Computed values

Within SevenNet-0 (machine-learned potential), BiCaBaBr in R-3m is found to have a volume of the unit cell (hexagonal axes) of 975.5 Å³, a number of formula units Z of 6 and a volume per atom of 40.64 Å³.

delta′-NbN in P63/mmc was studied in r²SCAN, where its volume of the unit cell equals 42.61 Å³ and its number of formula units Z equals 2.

NbTaCuSe4 in P2/m was studied in r2SCAN+rVV10, where its volume of the unit cell equals 269.6 Å³ and its number of atoms in the cell equals 14.

Within GGA-PBEsol, InCuPdHf in F-43m is found to have a volume of the unit cell (16 atoms) of 263.9 Å³.

MgSiN2 in R3m was studied in PBEsol+D3(BJ), where its volume of the unit cell (hexagonal axes, 12 atoms) equals 128.1 Å³.

Within GGA-PBE, CdPd in P4/mmm is found to have a volume of the unit cell of 34.92 Å³, a number of formula units Z of 1 and a volume per atom of 17.46 Å³.

Within MS1, MgCd3S4 in R3m is found to have a volume of the unit cell (hexagonal axes) of 600.4 Å³ and a number of formula units Z of 3.

MoSnCu6S8 in Pm was studied in PET-MAD-S 1.6 (machine-learned potential), where its volume of the unit cell equals 300.4 Å³, its number of formula units Z equals 1 and its volume per atom equals 18.78 Å³.

Within r²SCAN, 1:2 ordered perovskite Nb2MgBa3O9 is found to have a volume of the unit cell of 205.4 Å³ and a number of formula units Z of 1.

Within HSE, Y3Sc3In2N8 in P2/m is found to have a volume of the unit cell of 205.3 Å³ and a number of atoms in the cell of 16.

Al4Cu2Ni3Ir in P3m1 was studied in GGA-PBE, where its volume of the unit cell equals 141.2 Å³ and its number of formula units Z equals 1.

Within TM, TaTlLiKSe4 in I222 is found to have a volume of the unit cell (16 atoms) of 427.8 Å³.

CdHg2MgSe4 in I-42m was studied in r²SCAN, where its volume of the unit cell equals 456.2 Å³ and its number of formula units Z equals 2.

Within PET-OMat-S (machine-learned potential), NbAlSr2O6 in P4/mmm is found to have a volume of the unit cell (Z = 1) of 124.6 Å³.

Sn6Pd25Mo in Pm-3m was studied in r²SCAN, where its volume of the unit cell equals 503.7 Å³ and its number of atoms in the cell equals 32.

InLuSi2O7 in C2 was studied in MACE-MPA-0 (machine-learned potential), where its volume of the unit cell (Z = 2) equals 276.8 Å³ and its volume per atom equals 12.58 Å³.